{"formula": "Tl2InGaCl6", "sg": "R-3", "xc": "r2SCAN+rVV10 shifted to the HSE06 gap", "real part of the refractive index at 589 nm with the electric field perpendicular to c": 2.15, "nc(589 nm)": 2.07}
{"formula": "ThTe3 (thorium tritelluride)", "sg": "Cmcm, #63", "xc": "r2SCAN+rVV10 shifted to the HSE06 gap", "refractive index for 589 nm light polarised parallel to the a-axis": 3.95, "RI at 589 nm (along b)": 3.20, "nc(589 nm)": 3.32}
{"formula": "CsAgBe2F6", "sg": "C2/c, #15", "xc": "r2SCAN shifted to the HSE06 gap", "refractive index at 589 nm normal to the bc plane": 1.47, "RI at 589 nm (along b)": 1.48, "nc(589 nm)": 1.49}
{"formula": "Ac2MoSbO8", "sg": "P-1, #2", "xc": "r2SCAN+U shifted to the HSE06 gap", "refractive index at 589 nm in a direction 23° from the a axis": 2.02, "n(589 nm) at 7° from c": 2.19, "index of refraction at 44° to the b-axis for a wavelength of 589 nm": 2.29}